Pb$_{2}$CaSr$_{5}$O$_{8}$ (space group I$\bar{4}$2m, No. 121) / r²SCAN / magnetic moment 0.0 μB/atom
Y$_{4}$BS$_{3}$ (space group Cmmm, No. 65) / r²SCAN / magnetic moment 0.0 μB/atom
GaNiMn (space group P6$_{3}$/mmc, No. 194) / LDA / magnetic moment 1.0 μB/atom
Pb$_{2}$V (space group P6$_{2}$22, No. 180) / PBEsol (remark: not the ground state) / magnetic moment 0.4 μB/atom
MnIr$_{5}$V$_{2}$ (space group Amm2, No. 38), on the lattice of Ta2Ir5Mn / vdW-DF-cx / magnetic moment 0.3 μB/atom
ZnCd$_{2}$BeAs$_{8}$ (space group P$\bar{1}$, No. 2) / r2SCAN+rVV10 / magnetic moment 0.0 μB/atom
CaAgTiP$_{3}$O$_{12}$ (space group R3c, No. 161) / r²SCAN / magnetic moment 0.0 μB/atom
copper(II) hexafluorotitanate (space group P$\bar{1}$, No. 2) / r²SCAN / magnetic moment 0.0 μB/atom
RbBeSb (space group P63/mmc) / r2SCAN+rVV10 / magnetic moment 0.0 μB/atom
NpSc$_{2}$Cs$_{3}$Se$_{6}$ (space group C2/m, No. 12) / r2SCAN+rVV10 / magnetic moment 0.0 μB/atom
cobalt tellurite (space group Pnma, No. 62) / r2SCAN+U / magnetic moment 0.0 μB/atom
Au$_{12}$TiMg$_{3}$ (space group P4/mmm, No. 123) / r²SCAN / magnetic moment 0.0 μB/atom
ZnKAs (space group P6$_{3}$/mmc, No. 194) / r2SCAN+rVV10 / magnetic moment 0.0 μB/atom
EuSr$_{2}$S$_{3}$ (space group P$\bar{3}$m1, No. 164) / r2SCAN+rVV10 / magnetic moment 1.2 μB/atom
Ga$_{2}$Cu$_{5}$Fe (space group P4/mmm, No. 123) / r²SCAN / magnetic moment 0.3 μB/atom
V$_{4}$SiTe$_{8}$ (space group F$\bar{4}$3m, No. 216) / r2SCAN+rVV10 / magnetic moment 0.6 μB/atom
NaPO$_{2}$NH (space group R$\bar{3}$, No. 148) / r²SCAN / magnetic moment 0.0 μB/atom
Li2B2Se5 (space group Cmcm) / r2SCAN+rVV10 / magnetic moment 0.0 μB/atom
RuAgCa$_{2}$O$_{6}$ (space group R3, No. 146) / r²SCAN / magnetic moment 0.1 μB/atom
Co$_{8}$Ir (space group I4/mmm, No. 139) / PBEsol+SOC / magnetic moment 1.4 μB/atom
TeSe$_{2}$O$_{6}$ (space group P2$_{1}$, No. 4) / r2SCAN+rVV10 / magnetic moment 0.0 μB/atom
CeIrCoO6 (space group P312) / PBEsol / magnetic moment 0.2 μB/atom
CaGeI$_{4}$ (space group C2/m, No. 12) / HSE06+D3 / magnetic moment 0.0 μB/atom
NaTl2PuI6 (space group R3) / r2SCAN+rVV10 / magnetic moment 0.5 μB/atom
Mo$_{5}$Si$_{2}$ (space group P$\bar{1}$, No. 2) / r²SCAN / magnetic moment 0.0 μB/atom
IrSnTe (space group P2$_{1}$3, No. 198) / r2SCAN+rVV10 / magnetic moment 0.0 μB/atom
ScPd (space group Pm-3m) / r2SCAN+rVV10 / magnetic moment 0.0 μB/atom
CuCs$_{3}$SiSe$_{4}$ (space group Cm, No. 8) / r²SCAN / magnetic moment 0.0 μB/atom
Pd$_{2}$BaLi$_{4}$ (space group P4$_{2}$/mnm, No. 136) / r²SCAN / magnetic moment 0.0 μB/atom
RhZnAl2 (space group P4/mmm) / r²SCAN / magnetic moment 0.0 μB/atom
Co$_{5}$MoTaW (space group Cm, No. 8), on the lattice of WTaMoRu5 / LDA / magnetic moment 0.0 μB/atom
BeCu$_{2}$SiTe$_{4}$ (space group I$\bar{4}$, No. 82) / r2SCAN+rVV10 / magnetic moment 0.0 μB/atom